AuCaBaP in F-43m, no. 216 was studied in DFT (PBEsol), where its conventional cell volume (16 atoms) equals 410.0 Å³.